When the (001) surface of TaNb11 [Immm] (9.8 Å film) is calculated with DFT-r2SCAN, the work function φ is 3.52 eV.